DFT results

- Al$_{2}$InO$_{6}$Sc (#14): DFT (PBE) unit cell volume (Z = 2) 225.1 Å³, volume per atom 11.26 Å³
- CrB-type PdZr: SOGGA unit cell volume (8 atoms) 146.1 Å³, volume per atom 18.26 Å³
- CaIn$_{2}$Mg (#225): HSE06 hybrid DFT unit cell volume (16 atoms) 408.8 Å³, volume per atom 25.55 Å³
- AsS$_{4}$Ti (#10): rev-vdW-DF2 unit cell volume 118.9 Å³, number of atoms in the cell 6
- Br$_{4}$ITl$_{5}$ (#12): HSE06 hybrid DFT unit cell volume 795.0 Å³, number of formula units Z 2
- Ti5Ga (Cmmm): r2SCAN meta-GGA unit cell volume 198.7 Å³, number of formula units Z 2
- LaRu2AsP (I4mm): r2SCAN meta-GGA unit cell volume 184.1 Å³, number of formula units Z 2, volume per atom 18.41 Å³
- CaSnBi2 (P4/mmm): AM05 unit cell volume 117.2 Å³, number of atoms in the cell 4
- MnRb$_{2}$S$_{2}$ (#72): DFT (PBEsol) unit cell volume (20 atoms) 567.4 Å³
- AgCuGa$_{2}$ (#160): r2SCAN meta-GGA unit cell volume (hexagonal axes, Z = 3) 184.3 Å³
- cubic gallium nitride: r2SCAN meta-GGA unit cell volume (Z = 4) 91.51 Å³, volume per atom 11.44 Å³
- CNNbTi (#123): AM05 unit cell volume (Z = 1) 40.74 Å³, volume per atom 10.18 Å³
- Ba$_{4}$Mn$_{3}$O$_{10}$ (#64): r2SCAN meta-GGA unit cell volume (68 atoms) 950.0 Å³
- ErNiSi (Pnma): r2SCAN meta-GGA unit cell volume 196.8 Å³, number of atoms in the cell 12
- antimony trioxide (Sb$_{2}$O$_{3}$) (#12): r2SCAN meta-GGA unit cell volume 369.8 Å³, number of atoms in the cell 20
- Fe2Pd8Au (C2/m): r2SCAN meta-GGA unit cell volume 326.0 Å³, number of atoms in the cell 22
- In2BiSbTe4 (C2/m): DFT (PBEsol) unit cell volume 502.9 Å³, number of formula units Z 2, volume per atom 31.43 Å³
- Ag$_{3}$Au$_{3}$In$_{5}$Pt (#156): N12 unit cell volume 257.7 Å³, number of atoms in the cell 12
- AlBr$_{6}$Cs$_{2}$Cu (#225): DFT (PBE) unit cell volume 1216 Å³, number of formula units Z 4, volume per atom 30.40 Å³
- N$_{5}$Sc$_{4}$Y (#166): PET-MAD-S 1.6 (machine-learned potential) unit cell volume (hexagonal axes, 30 atoms) 357.5 Å³
- B$_{3}$N$_{5}$Sb$_{2}$ (#119): DFT (PBEsol) unit cell volume (Z = 2) 185.5 Å³
- CNb$_{2}$Si$_{3}$Zr$_{3}$ (#193): DFT (PBE) unit cell volume 290.2 Å³, number of formula units Z 2
- BrCdPZn (#160): DFT-LDA unit cell volume (hexagonal axes, 12 atoms) 241.8 Å³
- ZrTiAu (I4mm): MS-B86bl unit cell volume 113.9 Å³, number of atoms in the cell 6